Computed values

According to r²SCAN, Ti4Al in Imma has an energy above hull (E_hull) of 47 meV atom⁻¹, an atomisation energy per atom of 4.66 eV atom⁻¹, a DOS(E_F) of 0.64 per eV per atom, a bare Sommerfeld coefficient of 7.50 mJ/(mol K²) and a mass density of 4.31 g/cm3.
According to r²SCAN, LaPtGa2Si in I4mm has an energy above hull (E_hull) of 0.0 meV atom⁻¹, an atomisation energy per atom of 4.92 eV atom⁻¹, a DOS(E_F) of 0.28 per eV per atom, a bare Sommerfeld coefficient of 3.30 mJ/(mol K²), a mass density of 8.54 g/cm3 and a heat of formation with spin-orbit effects included of -0.926 eV atom⁻¹.
According to r²SCAN, Ag7Sb in Fm-3m has an energy above hull (E_hull) of 51 meV atom⁻¹, an atomisation energy per atom of 2.78 eV atom⁻¹, a DOS(E_F) of 0.22 per eV per atom, a bare Sommerfeld coefficient of 4.08 mJ/(mol K²), a mass density of 9.94 g/cm3 and a heat of formation with spin-orbit effects included of 0.052 eV atom⁻¹.
According to r²SCAN, the W-Ir-Pt compound W2IrPt in Pmmm, orthorhombic has an energy above hull (E_hull) of 37 meV atom⁻¹, an atomisation energy per atom of 7.43 eV atom⁻¹, a DOS(E_F) of 0.56 per eV per atom, a bare Sommerfeld coefficient of 5.28 mJ/(mol K²), a mass density of 20.79 g/cm3 and a heat of formation with spin-orbit effects included of -0.233 eV atom⁻¹.